formula & symmetry & theory & remark & result \\
\hline
tetragonal Mg1 Ni2 O4 & I4₁/a & DFT (r2SCAN) & - & volume of the unit cell 276.2 Å³; number of formula units Z 4 \\
rhombohedral zinc silicate & R3̄ & PBE+D3 & - & volume of the unit cell (hexagonal axes) 1594 Å³; number of formula units Z 18; volume per atom 12.65 Å³ \\
VRu2Si & Fm-3m & DFT (LDA) & not the ground state & volume of the unit cell (Z = 4) 198.1 Å³ \\
tetragonal Cr2 Gd1 Ge2 & I4/mmm & PBEsol+U & - & volume of the unit cell (Z = 2) 170.8 Å³; volume per atom 17.08 Å³ \\
MgScAuCu & F-43m & BEEF-vdW & - & volume of the unit cell (Z = 4) 287.6 Å³ \\
cubic beryllium & Im3̄m & DFT (PBE) & - & volume of the unit cell (2 atoms) 15.57 Å³ \\
GdIrIn & P-62m & DFT (r2SCAN) & - & volume of the unit cell (9 atoms) 194.0 Å³; volume per atom 21.55 Å³ \\
Nb8Ni3Ru & C2/m & MACE-MPA-0 (machine-learned potential) & - & volume of the unit cell 383.6 Å³; number of formula units Z 2 \\
orthorhombic Ge5 Ru3 Y2 & Ibam & DFT (r2SCAN) & - & volume of the unit cell 701.2 Å³; number of atoms in the cell 40 \\
monoclinic Al7 Co6 Ga1 & Pm & DFT (r2SCAN) & - & volume of the unit cell 177.3 Å³; number of formula units Z 1 \\
trigonal Sn1 Te4 V1 & P3̄m1 & PBE+D3(BJ) & - & volume of the unit cell (Z = 2) 326.9 Å³ \\
hexagonal Ga1 N1 Nb2 & P6₃/mmc & DFT (r2SCAN) & - & volume of the unit cell 110.6 Å³; number of atoms in the cell 8 \\
LiPSe2 & Cc & PET-MAD-S 1.6 (machine-learned potential) & - & volume of the unit cell (16 atoms) 350.6 Å³ \\
Sc2Ag3Sb3 & R3c & r²SCAN+rVV10 & - & volume of the unit cell (hexagonal axes, Z = 6) 1129 Å³ \\
tetragonal Ca1 Hg1 La4 Se8 & I4̄ & PET-MAD-S 1.6 (machine-learned potential) & - & volume of the unit cell (28 atoms) 748.4 Å³; volume per atom 26.73 Å³ \\
rhombohedral Al1 Ga1 O3 & R3m & DFT (LDA) & doubtful: it relaxed to a cell whose proportions differ from the given one's by over 8% & volume of the unit cell (hexagonal axes) 144.1 Å³; number of atoms in the cell 15 \\
orthorhombic Co3 Nb1 & Fmmm & hybrid DFT (HSE06) & doubtful & volume of the unit cell 211.2 Å³; number of atoms in the cell 16 \\
Sn3S2Se2Te2 & P3m1 & r²SCAN+rVV10+SOC & - & volume of the unit cell 244.8 Å³; number of formula units Z 1 \\
ScAlN2 & P3m1 & DFT (PBE) & - & volume of the unit cell 50.24 Å³; number of formula units Z 1 \\
monoclinic Eu3 O16 P4 Zr1 & Cm & DFT (r2SCAN) & - & volume of the unit cell 592.8 Å³; number of atoms in the cell 48 \\
tetragonal Hf1 N8 Si5 & I4̄ & DFT (r2SCAN) & - & volume of the unit cell 292.2 Å³; number of formula units Z 2 \\
orthorhombic selenium dioxide & Pbca & r²SCAN+rVV10 & - & volume of the unit cell (Z = 8) 336.7 Å³ \\
La2Co2BC3 & P1 & DFT (PBEsol) & - & volume of the unit cell (Z = 1) 107.7 Å³; volume per atom 13.46 Å³ \\
B3 aluminum antimonide & - & AFQMC & - & volume of the unit cell 231.1 Å³; number of atoms in the cell 8 \\